Crystal & Symmetry & Functional & Result \\
\hline
rock-salt NaCl & Fm-3m & revTPSS & volume of the unit cell (8 atoms) 181.1 Å³ \\
Sr$_{2}$CdSe$_{3}$ & Immm & DFT-PBEsol & unit cell volume (Z = 2) 327.3 Å³; volume per atom 27.27 Å³ \\